First-principles data

* Ca2Ni3O8 (calcium nickel oxide) in C2/m, No. 12: HSE06 computed smallest valence-to-conduction band separation at the same k-point 2.72 eV